Calculated properties

Formula	Space group	System	Functional	Remark	Result	measured
BCN:H glass (57 at.% B, 24 at.% C, 13 at.% N and 6 at.% H, 2.337 g/cc)	-	-	r2SCAN+rVV10	a learned potential made the glass	Young's modulus 282 GPa; average coordination number 4.06; bond length (mean) 1.625 Å; formation energy per atom -0.0415 eV/atom; pressure 1.3 GPa	-
La$_2$WO$_6$	C2/c	-	r²SCAN	-	cohesive energy E$_c$ including the spin-orbit interaction 6.86 eV/atom	-
MgPtAgGa(110)	F$\bar{4}$3m	11.1 Å thin film	MS-PBEl	doubtful: it includes the strain energy of another functional's geometry	surface energy γ 0.93 J/m^2	-
KAg$_3$GaTa$_3$O$_{12}$	R$\bar{3}$m	-	r²SCAN	-	max. atomic moment 0.23 μB; saturation magnetisation μ_0M_s 0.08 T; magnitude of the spin polarisation of the Fermi-level density of states 100 %; energy change from FM to the most stable non-FM ordering 13 meV per magnetic atom	-
SrLaRu2Ge2	P4mm	-	r²SCAN	-	relative increase in electrical resistivity with temperature at room temperature 0.35 % per K; resistivity ρ at T = 77 K 14 μΩ cm; 300 K resistivity of a 8 nm line along the most conductive of the three axes 78 μΩ cm; current-weighted MFP at room temperature 3.3 nm; Drude momentum relaxation time at room temperature 9.7 fs; Wiedemann–Franz electronic thermal conductivity at room temperature 9.4 W/m-K	-
ordered Hf$_{0.5}$Zr$_{0.5}$O$_2$	P$\bar{4}$m2	Al-for-Hf substitution	HSE06	-	transition level ε(+1/-1) measured from the VBM 1.42 eV; transition level ε(+1/-1) measured down from the CBM 4.54 eV	-
ZrNi glass (atomic ratio Zr:Ni = 78:22)	-	-	r²SCAN	a learned potential made the glass	specific heat capacity in the harmonic approximation at 500 K 0.292 J g⁻¹ K⁻¹; specific heat capacity in the harmonic approximation at 600 K 0.294 J g⁻¹ K⁻¹	-
Ba$_3$Ag$_2$Zn$_2$P$_4$	P$\bar{3}$m1	-	r2SCAN + spin-orbit coupling	The undoped crystal's own electrons and holes change the coefficient by 10 μV/K or more up to 10²⁰ per cm³ at 300 K, up to 10²⁰ at 600 K and up to 10²⁰ at 900 K, and the second set's often at heavier doping and lower temperature too. Those values hang on the overlap, and on giving electrons and holes the same relaxation time. r2SCAN can close a real gap	relaxation-time-normalized electrical conductivity of the undoped crystal at room temperature 13 ×10¹⁸ per Ω m s; relaxation-time-normalized electrical conductivity of the undoped crystal at 600 K 15 ×10¹⁸ per Ω m s; relaxation-time-normalized electrical conductivity of the undoped crystal at 900 K 17 ×10¹⁸ per Ω m s	-
Y$_3$Ni$_2$In$_3$(11$\bar{2}$0)	P$\bar{6}$2m	terminated by 2 Y over In and, on the other side, terminated by Y over 2 Ni	r²SCAN	-	γ$_{avg}$ 1.27 J/m^2; mean tensile surface stress τ (in-plane average) 0.8 N/m	-
honeycomb Na$_2$IrO$_3$	-	-	PET-OMat, harmonic, on a structure that the potential relaxed and DFT didn't	without LO-TO splitting	maximum zone-center phonon frequency (no LO-TO splitting) 546 cm⁻¹	-
GaPSe$_2$S$_2$	P1	-	r²SCAN	-	powder SHG coefficient 32.8 pm/V; max. d$_{SHG}$ (all polarizations parallel) 64.1 pm/V; Miller's delta 0.260 pm/V	-
AcMnGeO5	No. 15	-	HSE06	-	maximum absolute local magnetic moment on Mn (atomic-sphere integration) 3.23 μB	-
ScZrP$_2$	P4/mmm	-	HSE06	-	electronic density of states near the Fermi level (within about 0.2 eV) 0.259 states/eV per atom; ⟨v$_F$⟩ 9.112 10⁵ m/s	-
Ta2Se2S	P21/m	-	r²SCAN	-	R(450 nm) 35 %; R(550 nm) 36 %; R(633 nm) 34 %; R(650 nm) 33 %	-
ferroelectric perovskite CdTiO$_3$	Pna2$_1$	-	r²SCAN	-	mass density 6.27 g/cm3; cohesive energy 5.38 eV/atom	CdTiO3 (orthorhombic, Pnma): density 6.5 g/cm³ (298 K)
Cu$_2$Sc$_2$Se$_2$TeS	P1	-	PBEsol	-	formation energy per atom -1.00 eV/atom	-
CsMnIrH$_6$	P2$_1$2$_1$2$_1$	-	r²SCAN	-	net spin moment 0.00 Bohr magnetons per atom	-
OsClF$_3$	P$\bar{1}$	-	r2SCAN+rVV10	-	size of the spin moment per osmium atom with spin-orbit interaction included 0.57 μB	-
RuCu$_2$Al$_7$(101)	P4/mnc	-	r²SCAN	-	surface energy γ 1.42 J/m^2	-
Sc2NiRu5B2	P4/mbm	-	r²SCAN	-	hyperbolic window width 0.00 eV; average interband dielectric loss factor ε″ over the 800–2500 nm band 55	-
CsRb$_2$SiF$_7$(110)	P4/mbm	terminated by a half layer of Cs$_2$F$_2$ over Rb, from the bulk band edges	r²SCAN	-	E$_{vac}$ − E$_{CBM}$ -0.79 eV	-
HfGa$_2$Al	P4/mmm	-	r²SCAN	-	mass density 8.58 g/cm3; energy above the convex hull of competing phases 67 meV per atom; cohesive energy 4.31 eV/atom; D(E$_F$) 0.38 per eV per atom	-
TlCr$_3$O$_8$	P$\bar{3}$	-	r2SCAN+U	-	calculated min. direct gap 1.96 eV; calculated band gap in the presence of spin-orbit coupling 1.85 eV	-
V$_3$IBr$_7$	Cm	-	r2SCAN+U+rVV10	-	a-axis hole effective mass 4.6 m₀; b-axis hole mass m$_h$,b 9.8 m₀	-